DFT results

Task: estimate the DFT-r2SCAN result for Ca3Cu2Sb4Zn2 in P-3m1, no. 164.
Answer: shear modulus 27.3 GPa, Young's modulus 70.1 GPa, Poisson ratio 0.29, density 5.37 g/cm³ and hydrostatic bulk modulus 52.1 GPa

Task: estimate the DFT-HSE06 result for InSb9Sr11 in Iba2, no. 45.
Answer: calculated band gap 1.40 eV

Task: estimate the DFT-r2SCAN result for F2O3SeZn2 in Pnma, no. 62.
Answer: strongest Raman line 836 cm-1, strongest Raman line percent of area 43, strongest Raman line efficiency 220 ×10⁻⁹ per cm per sr, total Raman efficiency 510 ×10⁻⁹ per cm per sr and mean electronic permittivity 3.22

Task: estimate the DFT-r2SCAN result for Mg14SiZn in Amm2, no. 38.
Answer: resistivity times mean free path along worst axis 15.3 ×10⁻¹⁶ Ω m²

Q: What does DFT-r2SCAN give for CaH3Rh in Pm-3m, no. 221?
A: The net moment is 0.00 μB/atom.

Task: estimate the r²SCAN+U shifted to the HSE06 gap result for Ba8Mn8O21 in Pm, no. 6.
Answer: refractive index at long wavelengths 2.21, electronic permittivity 4.89, refractive index at 589 nm 2.35, birefringence at long wavelengths 0.079, birefringence at 589 nm 0.099 and onset of direct absorption at 1 per μm 2.66 eV

Q: What does DFT-HSE06 give for Cl4NaNi in P-1, no. 2?
A: The calculated band gap is 1.21 eV.

Q: What does DFT-r2SCAN give for Al3Cu9Ge in P6_3/m, no. 176?
A: The energy of formation is -0.15 eV/atom.

Q: What does DFT-r2SCAN give for As3Mn4(001) surface in C2/m, no. 12 (half a plane of Mn termination above As, Mn, As, Mn and Mn)?
A: The work function is 4.25 eV.

Task: estimate the DFT-r2SCAN result for F7SrTa in P2_1/m, no. 11.
Answer: electronic permittivity 2.39, ionic permittivity 5.87, refractive index 1.55, birefringence 0.027, reflectance below the gap 0.046 and electronic polarisability 8.91 Å³ per formula unit

Task: estimate the r²SCAN+rVV10 result for C10H5ClO3 in P-1, no. 2.
Answer: energy above hull 308 meV/atom, cohesive energy 5.42 eV/atom and density 1.74 g/cm³

Q: What does r²SCAN with HSE06 band edges give for the S(N) defect in Hf2N2Se in P6_3/mmc, no. 194 (in the growth that favours it most)?
A: The formation energy with Fermi level in mid gap is 1.49 eV.

Q: What does r²SCAN with HSE06 band edges give for the Hf(i) defect in orthorhombic-II hafnium dioxide (in the growth that favours it most) (remark: further charges may be stable)?
A: The formation energy with Fermi level at valence band top (charge +4) is -4.22 eV, the formation energy with Fermi level at valence band top (charge +3) is -1.64 eV and the formation energy with Fermi level at valence band top (charge +2) is 1.29 eV.

Task: estimate the DFT-r2SCAN result for the (001) facet of lanthanum platinum borocarbide (LaPt2B2C) in I4/mmm, no. 139 (half a plane of Pt termination above B).
Answer: tensile surface stress averaged over directions -0.2 N/m

Q: What does DFT-r2SCAN give for the (11-20) surface of YMgZn in P-62m (ending in 2 Mg over 3 Zn and, on the other side, ending in Mg over 2 Y)?
A: The mean surface energy is 1.16 J/m² and the mean tensile surface stress averaged over directions is 0.9 N/m.

Task: estimate the PET-OMAD-S (machine-learned potential) result for infinite-layer CuO2Sr in P4/mmm, no. 123 (+2.25% uniaxial strain along [100], other dimensions held).
Answer: energy relative to the unstrained cell 4.913 meV/atom and uniaxial stress, positive in tension 5.226 GPa